First-principles data

With r²SCAN, we obtain for HfWFe<sub>4</sub> (space group F-43m) a site moments (Hf) of -0.24 μB, a site moments (W) of 0.04 μB and a site moments (Fe) of 2.50 μB. Calculations on holes in La3SbO7 (space group Cmcm) with r²SCAN with spin–orbit coupling yield a Seebeck coefficient at 600 K (doping 1e+18 per cm³) of 715 μV/K, a Seebeck coefficient at 600 K (doping 1e+19 per cm³) of 516 μV/K, a Seebeck coefficient at 600 K (doping 1e+20 per cm³) of 319 μV/K and a Seebeck coefficient at 600 K (doping 1e+21 per cm³) of 133 μV/K. With r²SCAN+U, we obtain for TlNpTaO<sub>6</sub> (space group Imma) a field gradient Vzz (Tl) of -11.4 ×10²¹ V/m², a field gradient's asymmetry (Tl) of 0.36, a field gradient Vzz (Ta) of -14.5 ×10²¹ V/m², a field gradient's asymmetry (Ta) of 0.13, a quadrupole coupling size (Ta) of 1111 MHz and a highest NQR line (Ta) of 238 MHz. Calculations on Ba-site Eu in Ba<sub>4</sub>B<sub>2</sub>ON<sub>4</sub> (space group Cmce) (frac. coords [0, 0.19, 0.31], Wyckoff symbol 8f) with r²SCAN with HSE06 band edges (remark: further charges may be stable) yield a transition level above valence band (+2/+1) of 0.21 eV, a transition level below conduction band (+2/+1) of 3.79 eV, a transition level above valence band (+1/0) of 1.82 eV, a transition level below conduction band (+1/0) of 2.19 eV, a transition level above valence band (0/-1) of 3.78 eV and a transition level below conduction band (0/-1) of 0.22 eV. With r²SCAN, we obtain for Sr2Ir7In12 (space group P-6) a states at the Fermi level per eV per atom of its element (Sr 4d) of 0.33, a states at the Fermi level per eV per atom of its element (Ir 5d) of 0.61, a states at the Fermi level per eV per atom of its element (In 5s) of 0.070 and a states at the Fermi level per eV per atom of its element (In 5p) of 0.35. Calculations on Rb3KAs2O5 (space group Cm) with r²SCAN shifted to the HSE06 gap yield an onset of direct absorption at 1 per μm of 4.66 eV, a computed onset above band gap of 0.02 eV, an onset of direct absorption at 10 per μm of 4.73 eV, a direct absorption at 589 nm of 0.00 per μm and an efficiency of an ideal solar cell 0.5 μm thick by direct absorption of 0.0 %. Calculations on Cr<sub>2</sub>Mn<sub>2</sub>Fe<sub>2</sub>GeSi (space group P-4m2) with r²SCAN yield a mean Bader basin volume (Cr) of 11.3 Å³, a mean Bader basin volume (Mn) of 11.7 Å³, a mean Bader basin volume (Fe) of 12.5 Å³, a mean Bader basin volume (Ge) of 17.2 Å³ and a mean Bader basin volume (Si) of 15.8 Å³. With r²SCAN with spin–orbit coupling, we obtain for hole-type charge carriers in Ba<sub>3</sub>Sb<sub>2</sub>O (space group Pbam) (remark: The undoped crystal's own electrons and holes change the coefficient by 10 μV/K or more up to 10¹⁸ per cm³ at 600 K and up to 10¹⁹ at 900 K, and the second set's often at heavier doping and lower temperature too. Those values, of which some even have their sign reversed, hang on the gap, and on giving electrons and holes the same relaxation time. r2SCAN usually makes a gap too narrow. HSE06 gives these bands a gap of 0.90 eV) a Seebeck coefficient at 900 K (doping 1e+19 per cm³) of 231 μV/K, a Seebeck coefficient at 900 K (doping 1e+20 per cm³) of 296 μV/K and a Seebeck coefficient at 900 K (doping 1e+21 per cm³) of 122 μV/K. Calculations on Sc<sub>6</sub>InAs<sub>2</sub>Se<sub>3</sub> (space group C2/m) with r²SCAN yield a field gradient Vzz (In) of 11.4 ×10²¹ V/m², a field gradient's asymmetry (In) of 0.41, a quadrupole coupling size (In) of 213 MHz, a highest NQR line (In) of 35.0 MHz, a field gradient Vzz (As) of 0.76 ×10²¹ V/m² and a field gradient's asymmetry (As) of 0.87. Calculations on ordered HgTe<sub>0.5</sub>S<sub>0.5</sub> (space group I-42d) with r²SCAN+rVV10 yield a nearest neighbours (Hg–S) of 2.57 Å and a nearest neighbours (Hg–Te) of 2.82 Å. Calculations on ordered CdSe<sub>0.25</sub>S<sub>0.75</sub> (space group R3m) with HSE06 yield a computed least direct gap of 1.71 eV. With r²SCAN+U, we obtain for KNpO<sub>3</sub> (space group Pnma) a magnetisation of 0.29 T. With r²SCAN, we obtain for YRhAu2 (space group P4/mmm) a plasma frequency of 3.51 eV, a rms Fermi velocity of 7.78 ×10⁵ m/s, a resistivity times mean free path of 32.7 ×10⁻¹⁶ Ω m², a lowest plasma frequency of 3.03 eV, a highest plasma frequency of 3.73 eV and a resistivity times mean free path along best axis of 29.2 ×10⁻¹⁶ Ω m². Calculations on a neutral Co vacancy in CrCoRh<sub>6</sub> (space group P4/mmm) (Co-rich conditions) with r²SCAN yield a unrelaxed formation energy of 1.64 eV and a change of net moment of 4 μB. Calculations on MgBe<sub>2</sub>ZnSe<sub>4</sub> (space group P-42m) with PBEsol yield an elastic Debye temperature of 325.0 K. With r²SCAN, we obtain for YSc<sub>2</sub>Mg (space group Immm) a field gradient Vzz (Mg) of -0.28 ×10²¹ V/m², a field gradient's asymmetry (Mg) of 0.42, a quadrupole coupling size (Mg) of 1.35 MHz and a highest NQR line (Mg) of 0.391 MHz. Calculations on Rh2SbAs (space group Pmn21) with r²SCAN yield a states at the Fermi level per eV per atom of its element (Rh 4d) of 0.48, a states at the Fermi level per eV per atom of its element (Sb 5s) of 0.054, a states at the Fermi level per eV per atom of its element (Sb 5p) of 0.19, a states at the Fermi level per eV per atom of its element (As 4s) of 0.077 and a states at the Fermi level per eV per atom of its element (As 4p) of 0.20. Calculations on Si-site As in orthorhombic barium silicide (space group Pnma) (4c site (0.2, 0.25, 0.47), most favorable growth conditions for this defect) with r²SCAN with HSE06 band edges yield a formation energy with Fermi level in mid gap of 0.74 eV. With r²SCAN, we obtain for Mn4Co2GeSi (space group P-4m2) a log moment slope with log volume of 1.39 and a hydrostatic bulk modulus of 136 GPa. Calculations on MnFeRu<sub>4</sub>Ga<sub>2</sub> (space group P4/mmm) with r²SCAN yield a net magnetic moment of 0.00 μB/atom. Calculations on KSrPuCl<sub>6</sub> (space group P-31c) with r²SCAN+rVV10 yield an energy above hull of 75 meV/atom, a cohesive energy of 4.16 eV/atom, a density of 3.30 g/cm³ and a formation energy with spin-orbit coupling of -2.542 eV/atom. Calculations on ZrO<sub>2</sub>–Ta<sub>2</sub>O<sub>5</sub>–Al<sub>2</sub>O<sub>3</sub> glass (68.4 mol% ZrO<sub>2</sub>, 25 mol% Ta<sub>2</sub>O<sub>5</sub>, 6.6 mol% Al<sub>2</sub>O<sub>3</sub>) with r²SCAN+rVV10 (remark: a learned potential made the glass) yield a density of 6.334 g/cm³, a Young's modulus of 116.481 GPa, a mean coordination of the cations of 6.000, a mean bond length of 2.050 Å and a formation energy of -3.356 eV/atom. With PBEsol, with HSE06's band energies, we obtain for YAgTe<sub>2</sub> (space group P-42<sub>1</sub>m) a momentum relaxation time of holes of 27 fs, a hole mobility along c, where the crystal is tetragonal, trigonal or hexagonal of 93 cm²/(V s), a hole mobility from full matrix elements, along the best axis of 120 cm²/(V s), a size of the Seebeck coefficient with 10¹⁸ holes per cm³, by that model of 400 μV/K, a holes' density-of-states mass on HSE06's bands of 0.43 mₑ and an electron mobility in the basal plane, where the crystal is tetragonal, trigonal or hexagonal of 56 cm²/(V s). Calculations on a neutral La vacancy in LaCuCdAs<sub>2</sub> (space group P3m1) (45-atom supercell) with HSE06 yield a computed widest gap near the Fermi level of 0.554 eV and a computed gap between filled and empty levels of 0.000 eV.